InCrBr2F (space group P4/mmm, tetragonal) was studied in r2SCAN+U+rVV10, where its total magnetic moment equals 0.00 μB per formula unit.